First-principles data

ScMn$_{3}$Pt$_{4}$ [Pmma]
functional: r²SCAN
field gradient Vzz (Sc): -1.77 ×10²¹ V/m²
field gradient's asymmetry (Sc): 0.21
quadrupole coupling size (Sc): 9.43 MHz
highest NQR line (Sc): 2.01 MHz

BaPr$_{2}$CuO$_{5}$ [P4/mbm]
functional: r2SCAN+U
field gradient Vzz (Ba): -7.01 ×10²¹ V/m²
field gradient's asymmetry (Ba): 0.00
quadrupole coupling size (Ba): 40.0 MHz
highest NQR line (Ba): 20.0 MHz
field gradient Vzz (Cu): -1.19 ×10²¹ V/m²
field gradient's asymmetry (Cu): 1